crystal & symmetry & method & remark & result \\
\hline
AgCu$_{3}$Se$_{6}$Si$_{2}$ & P1, triclinic & PET-OMat-S (machine-learned potential) & - & cell volume V 267.9 Å³; number of atoms in the cell 12; volume per atom 22.32 Å³ \\
Li2RaGeTe4 & I-42m & PET-MAD-S 1.6 (machine-learned potential) & - & cell volume (Z = 2) 543.7 Å³; volume per atom 33.98 Å³ \\
Bi$_{2}$CaCdN$_{2}$Sr$_{4}$ & P4/mmm, tetragonal & SevenNet-l3i5 (machine-learned potential) & - & unit cell volume (10 atoms) 270.9 Å³ \\
Hg2Zn5S7 & I-4m2 & HSE06 & - & unit cell volume 603.2 Å³; number of atoms in the cell 28; volume per atom 21.54 Å³ \\
zinc-blende InSb & F-43m & r2SCAN & - & volume of the conventional unit cell (8 atoms) 282.1 Å³ \\
Ti2Ga3 & P4/m & PBEsol & - & unit-cell volume 151.8 Å³; number of formula units Z 2 \\
chalcopyrite As$_{2}$CdSi & - & r2SCAN & - & unit cell volume 383.9 Å³; number of formula units Z 4 \\
alpha-C$_{2}$SiTi$_{3}$ & - & HSE06 & - & unit cell volume 141.8 Å³; number of formula units Z 2 \\
Hf$_{3}$O$_{8}$Sn & P$\bar{4}$3m, cubic & SevenNet-l3i5 (machine-learned potential) & - & unit-cell volume 135.5 Å³; number of atoms in the cell 12; volume per atom 11.29 Å³ \\
Ruddlesden–Popper Sr3Ti2O7 & I4/mmm & rigid-ion Morse (force field) & - & unit-cell volume 315.0 Å³; number of atoms in the cell 24 \\
Ta2SC & P63/mmc & PBEsol & - & unit cell volume (8 atoms) 106.6 Å³ \\
CaIr$_{2}$Zr$_{2}$ & Fmmm, orthorhombic & SevenNet-0 (machine-learned potential) & - & unit cell volume 454.3 Å³; number of formula units Z 4; volume per atom 22.71 Å³ \\
N$_{2}$U & Fm$\bar{3}$m, cubic & r2SCAN & - & conventional cell volume (Z = 4) 145.8 Å³ \\
ZrTi2Te6 & P-31m & r²SCAN+rVV10 & - & volume of the conventional unit cell (9 atoms) 257.9 Å³; volume per atom 28.65 Å³ \\
TiV$_{4}$W & F$\bar{4}$3m, cubic & LDA & - & volume of the conventional unit cell (24 atoms) 327.3 Å³ \\
MgN$_{4}$Ta$_{2}$ & Cmcm, orthorhombic & HSE06 & - & volume of the unit cell 309.1 Å³; number of formula units Z 4 \\
CaGa$_{3}$Ni$_{2}$ & Cmcm, orthorhombic & r2SCAN & - & cell volume (24 atoms) 387.6 Å³; volume per atom 16.15 Å³ \\
HTaTi & P2, monoclinic & r2SCAN & - & cell volume 37.77 Å³; number of atoms in the cell 3 \\
MgNiO$_{2}$ & P4/mmm, tetragonal & SOGGA & doubtful & volume of the conventional unit cell 35.25 Å³; number of atoms in the cell 4 \\
CHfNb & P3m1, trigonal & PBEsol & - & unit-cell volume (Z = 1) 44.12 Å³ \\
ZrTa2Al4 & I4/mmm & AM05 & - & cell volume V (Z = 2) 240.7 Å³ \\
Al$_{6}$Cu$_{2}$NiPt & Cm, monoclinic & PET-OMat-S (machine-learned potential) & - & conventional cell volume (20 atoms) 300.2 Å³ \\
GaLi$_{2}$ & P$\bar{6}$2m, hexagonal & PET-OMat-S (machine-learned potential) & - & volume of the conventional unit cell 145.0 Å³; number of atoms in the cell 9; volume per atom 16.11 Å³ \\
AsCr$_{2}$Ni$_{9}$ & P$\bar{1}$, triclinic & r2SCAN & - & unit cell volume 133.2 Å³; number of atoms in the cell 12 \\
SSe$_{3}$Sn$_{2}$ & C2/m, monoclinic & PET-MAD-S 1.6+D3(BJ) (machine-learned potential) & - & cell volume 609.2 Å³; number of formula units Z 4 \\
LaNi$_{4}$Sc & F$\bar{4}$3m, cubic & r2SCAN & - & cell volume (Z = 4) 356.6 Å³ \\
Cd2SnO4 & Pbam & r2SCAN & - & volume of the unit cell 177.6 Å³; number of atoms in the cell 14 \\
PbS$_{2}$ & Pnma, orthorhombic & r2SCAN & - & unit cell volume 327.4 Å³; number of atoms in the cell 12 \\
Cs2TlAs & P21/m & PET-OMat-S (machine-learned potential) & - & unit cell volume (Z = 2) 356.5 Å³; volume per atom 44.56 Å³ \\
Au$_{3}$Fe$_{2}$Ir$_{2}$Pt & Pmmm, orthorhombic & r2SCAN & - & volume of the conventional unit cell (Z = 1) 122.1 Å³; volume per atom 15.26 Å³ \\
parawollastonite-type CdO$_{3}$Si & - & HSE06+D3 & - & cell volume V 750.0 Å³; number of formula units Z 12; volume per atom 12.50 Å³ \\
CdScGaC2 & P-4m2 & r2SCAN & - & unit-cell volume 79.09 Å³; number of formula units Z 1 \\